CoAu4Zr5 (#123)
functional: r2SCAN
remark: another spin order may be lower
magnetic moment: 2.08 μB per formula unit

AlMgAgS3 (#20)
functional: HSE06
magnetic moment: 0.00 μB per formula unit

La2Ag3 (Cmcm)
functional: r2SCAN
remark: the magnetic order is undecided
magnetic moment: 0.21 μB per formula unit

Ni16HfSi15O48 (P1)
functional: r2SCAN+U
magnetic moment: 0.00 μB per formula unit